DFT results

Formula & Symmetry & Functional & Result \\
\hline
CrLaTeO6 & P-31c, No. 163 & r²SCAN+U & elastic compliance sum S11 + S12 at 0 K 3.57 1/TPa; compliance coefficient S13 (0 K) -1.87 1/TPa; compliance coefficient S33 (0 K) 7.46 1/TPa \\
marcasite-type RuAs2 & Pnnm & DFT-r2SCAN & compliance coefficient S11 (0 K) 3.77 1/TPa; compliance coefficient S22 (0 K) 2.77 1/TPa; compliance coefficient S33 (0 K) 4.39 1/TPa; compliance coefficient S12 (0 K) -0.81 1/TPa; compliance coefficient S13 (0 K) -1.39 1/TPa; compliance coefficient S23 (0 K) -0.11 1/TPa \\